Computed values

[r2SCAN+SOC] La2Ge2Te (space group R-3m): unit cell volume (hexagonal axes, Z = 3) = 424.7 Å³, volume per atom = 28.31 Å³
[PET-OMAD-S (machine-learned potential)] barium indium germanide (Ba₃In₂Ge₄) (space group C2/m, monoclinic): unit cell volume = 509.6 Å³, number of atoms in the cell = 18
[PET-MAD-S 1.6 (machine-learned potential)] intermetallic AuPd₂In₃ (space group P4/mmm, tetragonal): unit cell volume (Z = 1) = 109.7 Å³
[r2SCAN+rVV10] Ga₂Te₂Se (space group Cc, monoclinic): unit cell volume = 590.0 Å³, number of atoms in the cell = 20
[LDA] tin silicide (SnSi₃) (space group Cm, monoclinic): unit cell volume = 366.9 Å³, number of formula units Z = 4
[r²SCAN] quaternary Heusler MnCoRhSn: unit cell volume (Z = 4) = 231.0 Å³
[r²SCAN] sodium tin arsenide (NaSnAs) (space group P3m1, trigonal): unit cell volume (3 atoms) = 82.58 Å³
[HSE] intermetallic HfAgGa (space group Amm2, orthorhombic): unit cell volume (6 atoms) = 108.4 Å³
[SevenNet-0 (machine-learned potential)] ordered Sn₁.₅Si₁.₅N₄ (space group C2, monoclinic): unit cell volume = 350.3 Å³, number of atoms in the cell = 28
[GGA-PBE] Y3TaO7 (space group Cmcm): unit cell volume (44 atoms) = 590.5 Å³
[r²SCAN] Hg3W4S8 (space group R3m): unit cell volume (hexagonal axes) = 1030 Å³, number of formula units Z = 3
[r²SCAN] lutetium osmium germanide (Lu₄Os₇Ge₆) (space group Im-3m, cubic): unit cell volume (34 atoms) = 562.0 Å³